Computed values

Q: What does PET-OMat-S (machine-learned potential) give for SnRhU (space group P-62m)?
A: The volume of the unit cell is 190.7 Å³ and the number of atoms in the cell is 9.

Task: estimate the r²SCAN+rVV10 result for Hg2PoS (space group R3m).
Answer: unit-cell volume (hexagonal axes, 12 atoms) 377.3 Å³

Q: What does DFT (r2SCAN) give for Al2CoRh (space group Fm-3m)?
A: The unit cell volume is 196.9 Å³ and the number of formula units Z is 4.

Task: estimate the r²SCAN+rVV10 result for Sr4Bi2Se (space group I-42d).
Answer: cell volume (28 atoms) 973.6 Å³